Computed values

ThAl$_{4}$Si$_{2}$ (Cmmm); r2SCAN meta-GGA; total magnetic moment per formula unit: 0.00 μB
MoRu (Pm-3m); revTPSS (remark: another spin order may be lower); total magnetic moment per formula unit: 0.71 μB
Ag2BeGeSe4 (I-4); r2SCAN meta-GGA; total magnetic moment per formula unit: 0.00 μB
RhCo4Ga5 (P4/mmm); r2SCAN meta-GGA (remark: other calculations of this phase find no net moment); total magnetic moment per formula unit: 1.83 μB
CaTiO$_{3}$ (R3c); r2SCAN meta-GGA; total magnetic moment per formula unit: 0.00 μB
AmAs (Fm-3m); r2SCAN meta-GGA (remark: another spin order may be lower); total magnetic moment per formula unit: 6.02 μB
tetragonal Nd-Pd-Sn compound NdPd2Sn2 (I4/mmm); DFT (PBEsol) (remark: another spin order may be lower); total magnetic moment per formula unit: 3.60 μB
CsErO$_{2}$ (R$\bar{3}$m); HSE06 hybrid DFT (remark: another spin order may be lower); total magnetic moment per formula unit: 3.0 μB
KBe$_{2}$(BO$_{3}$)F$_{2}$ (R$\bar{3}$c); r2SCAN meta-GGA; total magnetic moment per formula unit: 0.00 μB
BaNiSn3 (I4mm); r2SCAN meta-GGA; total magnetic moment per formula unit: 0.00 μB
Ba3V2O7 (I4/mmm); HSE06 hybrid DFT (remark: other calculations of this phase find no net moment); total magnetic moment per formula unit: 2.00 μB
Cs$_{3}$O(PF$_{6}$) (P4/mbm); r2SCAN+rVV10; total magnetic moment per formula unit: 0.00 μB
Co$_{2}$Pd$_{7}$ (P$\bar{3}$1m); r2SCAN meta-GGA (remark: another spin order may be lower); total magnetic moment per formula unit: 6.47 μB
Pt$_{2}$PdFe$_{3}$ (P3m1); DFT (PBEsol) (remark: another spin order may be lower); total magnetic moment per formula unit: 9.40 μB
V$_{2}$CrPd (Ama2); DFT-LDA; total magnetic moment per formula unit: 0.00 μB
Mo$_{2}$Sn$_{2}$PtS$_{10}$ (P$\bar{3}$m1); LAK; total magnetic moment per formula unit: 0.29 μB